First-principles data

Crystal & Space group & Functional & Result \\
\hline
Pt5GaBi & P4/mmm & r2SCAN & unit cell volume (7 atoms) 122.2 Å³; volume per atom 17.46 Å³ \\
Ta6NbPd & Cmmm & r2SCAN & unit cell volume 279.7 Å³; number of formula units Z 2 \\
Sc3ZrAs2 & P-4m2 & PBEsol & unit cell volume 116.4 Å³; number of atoms in the cell 6 \\
Tl4V2O7 & R-3m & r2SCAN+rVV10 & unit cell volume (hexagonal axes) 1551 Å³; number of formula units Z 6 \\
MoRh & Cmmm & PET-MAD-S 1.6 (machine-learned potential) & unit cell volume (Z = 4) 117.3 Å³; volume per atom 14.66 Å³ \\
ZnBe2N2 & P63mc & r2SCANh & unit cell volume 81.30 Å³; number of atoms in the cell 10 \\
IrSn2 & Fm-3m & r2SCAN+rVV10 & unit cell volume (12 atoms) 255.4 Å³ \\
Mg2CdSn3O6 & Cm & r2SCAN & unit cell volume 418.3 Å³; number of atoms in the cell 24; volume per atom 17.43 Å³ \\
Ti2RuFe2IrZnGa & I2_12_12_1 & PBEsol & unit cell volume 415.5 Å³; number of atoms in the cell 32 \\
In3Ga2BN6 & P3m1 & r2SCAN & unit cell volume (12 atoms) 151.6 Å³ \\
ordered Ta0.5Nb0.5N & Fdd2 & PET-OMat-S (machine-learned potential) & unit cell volume (64 atoms) 706.3 Å³ \\
ordered In0.5Ga0.5P & P3m1 & GFN1-xTB (tight binding) & unit cell volume (4 atoms) 96.47 Å³ \\
MgBe2Cl6 & C2 & r2SCAN+rVV10 & unit cell volume (Z = 2) 407.7 Å³; volume per atom 22.65 Å³ \\
TaSi5C6 & P31m & GFN1-xTB (tight binding) & unit cell volume (Z = 1) 141.5 Å³ \\
Ca6MnN5 & P6_3/mcm & r2SCAN & unit cell volume 407.3 Å³; number of formula units Z 2 \\
HfAs2Se2 & R-3m & r2SCAN+D4 & unit cell volume (hexagonal axes) 373.5 Å³; number of formula units Z 3; volume per atom 24.90 Å³ \\
PrCo2Zn2 & Cmcm & PBE & unit cell volume 344.2 Å³; number of formula units Z 4 \\
TlPdSe & C2/m & r2SCAN+rVV10 & unit cell volume 287.9 Å³; number of atoms in the cell 12 \\
GeSn2 & P3m1 & GFN1-xTB (tight binding) & unit cell volume 364.9 Å³; number of formula units Z 4; volume per atom 30.41 Å³ \\
ordered Mg0.2Zn0.8Te & I-4m2 & vdW-DF2 & unit cell volume 659.5 Å³; number of atoms in the cell 20 \\
Hf2N & R-3m & PBEsol & unit cell volume (hexagonal axes) 136.0 Å³; number of formula units Z 3 \\
Ca2Pd2Al & C2/c & r2SCAN & unit cell volume (20 atoms) 432.4 Å³; volume per atom 21.62 Å³ \\
La2Zn3Ag5 & C2 & PBEsol & unit cell volume (20 atoms) 413.7 Å³ \\
FeCoNi6B4 & Amm2 & PET-OMat-S (machine-learned potential) & unit cell volume 209.9 Å³; number of atoms in the cell 24 \\
Zn3Cd3SnGe5As12 & P1 & r2SCAN & unit cell volume (24 atoms) 584.0 Å³ \\
Pt8Al & I4/mmm & PBEsol & unit cell volume 266.6 Å³; number of atoms in the cell 18 \\
KSmSe2 & R-3m & PET-OMat-S (machine-learned potential) & unit cell volume (hexagonal axes) 369.9 Å³; number of atoms in the cell 12 \\
ScB4P5 & I-4 & HSE06 & unit cell volume 274.3 Å³; number of formula units Z 2 \\
Ag2CoCr2S6 & C2/m & r2SCAN & unit cell volume 426.8 Å³; number of atoms in the cell 22 \\
Cd2SnSe2S2 & Fmm2 & r2SCAN & unit cell volume 793.9 Å³; number of atoms in the cell 28 \\
C7H6ClNO4S & P-1 & PET-OMat-S+D3(BJ) (machine-learned potential) & unit cell volume (Z = 2) 434.4 Å³ \\
Ca2Fe2O5 & Pmc21 & r2SCAN & unit cell volume (18 atoms) 226.8 Å³ \\